First-principles data

compound; space group; functional; remark; result; expt.
Al2BiP; I-42d; r²SCAN+rVV10; -; "ρ 4.81 g/cm³; signed distance to the hull of all other phases (positive above) 66 meV atom⁻¹; cohesive energy (E_coh) 3.69 eV/atom"; -
PbGe5SiC; Pmm2; r2SCAN; -; "ρ 6.009 g/cm³; mean nearest-neighbour distance 2.244 Å; lattice constant a 3.883 Å; b 7.902 Å; unit-cell parameter c 5.498 Å; mean bond length at the Si site for 4-fold coordination 2.491 Å"; -
In2Bi; P63/mmc, #194; LDA; -; "ρ 9.02 g/cm³; signed distance to the hull of all other phases (positive above) 16 meV atom⁻¹; density of states at the Fermi level 0.45 per eV per atom"; -
Ba12Ga7O; R-3, #148; r2SCAN; -; ρ 4.57 g/cm³; -
D8m pentamolybdenum trisilicide; -; r2SCAN; -; "ρ 8.23 g/cm³; signed distance to the hull of all other phases (positive above) -28 meV atom⁻¹; cohesive energy (E_coh) 5.67 eV/atom; density of states at the Fermi level 0.50 per eV per atom"; density = 8.24 g/cm³ (tetragonal)
Ba12CuRu3O28; P1; r2SCAN; -; "ρ 5.88 g/cm³; signed distance to the hull of all other phases (positive above) 191 meV atom⁻¹; cohesive energy (E_coh) 4.77 eV/atom"; -
Mo2Au2CO2; R-3m, #166; PBEsol; -; "ρ 11.56 g/cm³; signed distance to the hull of all other phases (positive above) 47 meV atom⁻¹; density of states at the Fermi level 0.17 per eV per atom"; -
Sr2AlS3; Pc, #7; r2SCAN; -; "ρ 2.99 g/cm³; signed distance to the hull of all other phases (positive above) 67 meV atom⁻¹; cohesive energy (E_coh) 4.64 eV/atom"; -
Ba2AgAl; R3m, #160; r²SCAN+rVV10; -; ρ 4.17 g/cm³; -
Sr2CuNiCoFeN4; P1, #1; r2SCAN; -; "ρ 5.61 g/cm³; signed distance to the hull of all other phases (positive above) 132 meV atom⁻¹; cohesive energy (E_coh) 4.38 eV/atom; density of states at the Fermi level 0.05 per eV per atom"; -
In3O2; R-3m, #166; r2SCAN; -; "ρ 6.726 g/cm³; mean nearest-neighbour distance 2.365 Å; lattice constant a 3.338 Å; average of the 6 shortest interatomic distances from the O site 2.682 Å"; -
CaLa2CoO6; R-3; r²SCAN+U; -; "ρ 6.13 g/cm³; signed distance to the hull of all other phases (positive above) 43 meV atom⁻¹"; -
CrTi3O3N3; R3; r2SCAN; -; "ρ 4.65 g/cm³; cohesive energy (E_coh) 6.22 eV/atom"; -
FeCo11; P-3m1, #164; r2SCAN; -; "ρ 8.93 g/cm³; cohesive energy (E_coh) 4.73 eV/atom; density of states at the Fermi level 0.59 per eV per atom"; -
Zr4TiSiSb2; I4/mcm, #140; r2SCAN; -; "ρ 7.02 g/cm³; signed distance to the hull of all other phases (positive above) -25 meV atom⁻¹; cohesive energy (E_coh) 5.50 eV/atom; density of states at the Fermi level 0.66 per eV per atom"; -
Co6Ir; R-3m, #166; r2SCAN; -; "ρ 11.15 g/cm³; cohesive energy (E_coh) 5.01 eV/atom; density of states at the Fermi level 0.81 per eV per atom"; -
amorphous Hf80Y20 oxynitride with 47% N; -; r²SCAN+rVV10; a learned potential made the glass; "mass density 8.970 g/cm³; Young's modulus 149.770 GPa; mean cationic coordination number ⟨CN⟩ 5.857; average bond length d_avg 2.177 Å; energy of formation -2.771 eV/atom"; -
Ba2InSbS5; Cmc21; r²SCAN+rVV10; -; ρ 4.63 g/cm³; -
Cu7AgP16; P1, #1; r2SCAN; -; "ρ 4.44 g/cm³; signed distance to the hull of all other phases (positive above) 13 meV atom⁻¹; cohesive energy (E_coh) 3.66 eV/atom"; -
CaSc2Te4; Pnma; r2SCAN; -; "ρ 5.05 g/cm³; signed distance to the hull of all other phases (positive above) 30 meV atom⁻¹; cohesive energy (E_coh) 4.30 eV/atom"; -
ZrCo3Si2; C2/m; r2SCAN; -; ρ 7.00 g/cm³; -
a-SnO2-ZnO-In2O3 (molar ratio 56.5:38.7:4.7); -; r²SCAN+rVV10; a learned potential made the glass; "mass density 6.393 g/cm³; Young's modulus 122.615 GPa; mean cationic coordination number ⟨CN⟩ 5.356; average bond length d_avg 2.058 Å; energy of formation -1.716 eV/atom"; -
amorphous Al51Y49 oxynitride with 43% N; -; r²SCAN+rVV10; a learned potential made the glass; "mass density 4.272 g/cm³; Young's modulus 132.523 GPa; mean cationic coordination number ⟨CN⟩ 4.973; average bond length d_avg 2.125 Å; energy of formation -2.626 eV/atom"; -
Cd5S2SeTe2; R3m; r2SCAN; -; "ρ 5.349 g/cm³; mean nearest-neighbour distance 2.647 Å; lattice constant a 4.386 Å; unit-cell parameter c 53.68 Å; average of the 4 shortest interatomic distances from the Cd site 2.691 Å"; -
Ca23SnW7PoO48; P-1, #2; r2SCAN; -; "ρ 5.29 g/cm³; signed distance to the hull of all other phases (positive above) 30 meV atom⁻¹; cohesive energy (E_coh) 6.00 eV/atom"; -
Cu2AuGe; Pmmn, #59; r2SCAN; -; "ρ 11.59 g/cm³; signed distance to the hull of all other phases (positive above) 87 meV atom⁻¹; cohesive energy (E_coh) 3.72 eV/atom; density of states at the Fermi level 0.26 per eV per atom"; -
Cd3Mg2S4Te; R3m; r2SCAN; -; "ρ 4.063 g/cm³; mean nearest-neighbour distance 2.521 Å; lattice constant a 4.202 Å; unit-cell parameter c 51.46 Å; average of the 4 shortest interatomic distances from the Mg site 2.571 Å"; -
ordered Ti0.25Zr0.75S1.5Se0.5; R-3m, #166; r2SCAN; -; "ρ 3.950 g/cm³; mean nearest-neighbour distance 2.523 Å; lattice constant a 7.501 Å; unit-cell parameter c 17.39 Å; average of the 6 shortest interatomic distances from the Zr site 2.606 Å"; -
In2SiO; I-42d, #122; r2SCAN; -; "ρ 5.350 g/cm³; mean nearest-neighbour distance 2.334 Å; lattice constant a 5.441 Å; unit-cell parameter c 11.48 Å; average of the 4 shortest interatomic distances from the Si site 2.564 Å"; -
amorphous Ni60Co24B16; -; r2SCAN; a learned potential made the glass; mass density 8.53 g/cm³; -
Sr2Pt2Cd; Immm, #71; r2SCAN; -; "ρ 9.04 g/cm³; signed distance to the hull of all other phases (positive above) 1 meV atom⁻¹; cohesive energy (E_coh) 4.02 eV/atom; density of states at the Fermi level 0.45 per eV per atom"; -
ZrNbNi6; Cmmm, #65; PBEsol; -; "ρ 9.06 g/cm³; signed distance to the hull of all other phases (positive above) 41 meV atom⁻¹; density of states at the Fermi level 0.44 per eV per atom"; -